Computed values

Mg4ZnSSeTe3 in Cm
functional: CAM-B3LYP
volume of the conventional unit cell: 577.0 Å³
number of formula units Z: 2